Computed values

monoclinic Eu3P3N7 (space group P2/c) was studied in DFT-r2SCAN, where its magnetisation equals 1.42 T. cubic UPt5 (space group F-43m) was studied in DFT-r2SCAN, where its volume equals 17.4 Å³ per atom. Within DFT-r2SCAN, Sc5Mg2Rh2In (space group P4/mbm) is found to have a plasma frequency of 2.72 eV, a rms Fermi velocity of 2.83 ×10⁵ m/s, a resistivity times mean free path of 21.8 ×10⁻¹⁶ Ω m², a lowest plasma frequency of 2.40 eV, a highest plasma frequency of 3.28 eV and a resistivity times mean free path along best axis of 19.5 ×10⁻¹⁶ Ω m². The Si-N pair (Si_{Hf}–N_{O}) in zircon-type hafnium orthosilicate was studied in DFT-HSE06 (remark: N_O–Si_Hf(+4) may not be converged), where its net spin moment (charge +4) equals 1 μB. Within PBEsol+DMFT, a neutral Fe monovacancy in tetragonal FePd2Au (space group P4/mmm) (32-atom simulation cell) is found to have a largest lasting moment of a d shell in the paramagnet of 2.916 μB and a largest instantaneous moment of a d shell of 3.038 μB. Within DFT-r2SCAN, orthorhombic TaPt6Cu5 (space group Cmmm) is found to have a reflectance (450 nm) of 59 %, a reflectance (550 nm) of 59 %, a reflectance (633 nm) of 58 % and a reflectance (650 nm) of 58 %. orthorhombic zinc germanium dinitride (space group Pca2_1) was studied in DFT-HSE06, where its theoretical band gap equals 3.09 eV. Measurements on ZnGeN2 (Pna21) find a band gap of 3.3 eV (approximate value). Within r2SCAN+rVV10, monoclinic TlMnGeSe3 (space group P2_1/m) is found to have a mean Bader basin volume (Tl) of 30.4 Å³, a mean Bader basin volume (Mn) of 12.0 Å³, a mean Bader basin volume (Ge) of 17.2 Å³ and a mean Bader basin volume (Se) of 30.2 Å³. Within r2SCAN+DMFT at 600 K with U = 4.2 eV, Ruddlesden–Popper SRO327 (space group I4/mmm) (u: 4.2, double counting: following, bands: r2scan, kelvin: 600) is found to have a magnetic ions' share of the states at the poorer edge of the gap by DMFT, taken as 0 if there is no gap or a wide band sets it of 0.00 %. Within DFT-r2SCAN, Pb2Cd2SSe3 (space group Cm) (at 4.5 GPa) (remark: doubtful) is found to have an electron effective mass of 0.21 electron masses. Within DFT-HSE06, the C-Be pair (C_{O}–Be_{Ga}) in β-gallia (space group C2/m) is found to have a metastable transition level above valence band (+1/0) of 3.30 eV, a metastable transition level below conduction band (+1/0) of 0.88 eV, a metastable transition level above valence band (0/-1) of 3.09 eV and a metastable transition level below conduction band (0/-1) of 1.09 eV. Within DFT-r2SCAN, tetragonal LaPd2AsP (space group P4/nmm) is found to have an interband ε2 (0.5 eV) of 71, an interband ε2 (0.75 eV) of 54, an interband ε2 (1 eV) of 24, an interband ε2 (1.25 eV) of 18, an interband ε2 (1.5 eV) of 14 and an interband ε2 (2 eV) of 11. Within r2SCAN+U, monoclinic ZnCo2HfO6 (space group C2/m) is found to have a largest atomic moment of 2.73 μB, a magnetisation of 0.00 T and a lead of parallel spins over the best other order of -143 meV per magnetic atom. hexagonal Sr2Pd6Sb3 (space group P-62m) was studied in DFT-r2SCAN, where its states at the Fermi level equals 0.23 per eV per atom. Within DFT-r2SCAN, Cr4PuSe8 (space group R-3m) is found to have a states at Fermi level with spin-orbit coupling of 0.56 per eV per atom. Within r2SCAN+rVV10, tetragonal AgCu2GaTe4 (space group I-42m) is found to have a permittivity at 633 nm (ε1) of 1.4 and a permittivity at 633 nm (ε2) of 1.0. Within DFT-r2SCAN, a (221)-oriented surface of orthorhombic V20PdSi4C7 (space group Cmm2) is found to have a surface energy of 2.61 J/m². MgZr2Pd3 (space group P4/mmm) was studied in DFT-r2SCAN, where its width of hyperbolic range equals 0.00 eV and its mean interband ε2 from 800 to 2500 nm equals 39. Within r2SCAN+rVV10 shifted to the HSE06 gap, triclinic C16H28CuN4O14 (space group P-1) is found to have a refractive index at long wavelengths of 1.63, an electronic permittivity of 2.67, a refractive index at 589 nm of 1.66, a birefringence at long wavelengths of 0.240, a birefringence at 589 nm of 0.256 and a Abbe number of 43. Within r2SCAN+rVV10 with HSE06 band edges, the Fm-3m PbS (100)/C2/m Ga4GeO8 (001) heterojunction is found to have a valence offset (film less substrate) of 3.32 eV and a conduction offset (film less substrate) of -0.489 eV. monoclinic Ag3OF (space group C2/m) was studied in DFT-r2SCAN, where its nearest neighbours (Ag–O) equals 2.17 Å and its nearest neighbours (Ag–F) equals 2.28 Å. Within r2SCAN+rVV10, La6GeP2Te3 (space group C2/m) is found to have a unscreened plasma energy of free electrons of 3.19 eV, a least unscreened plasma energy over polarisations of 2.73 eV, a lowest plasmon of 14.31 eV, a sunlight absorbed by an opaque piece of 68 %, a daylight through a 10 nm film of 57 % and a width of hyperbolic range of 0.00 eV. monoclinic CaMo3(BO3)4 (space group C2) was studied in r2SCAN+U, where its mean on site force constant (Ca) equals 94 N/m, its mean on site force constant (Mo) equals 411 N/m, its mean on site force constant (B) equals 606 N/m and its mean on site force constant (O) equals 339 N/m. Within DFT-r2SCAN, cubic Eu2FeH6 (space group Fm-3m) is found to have a nearest neighbours (Fe–H) of 1.62 Å and a nearest neighbours (Eu–H) of 2.58 Å.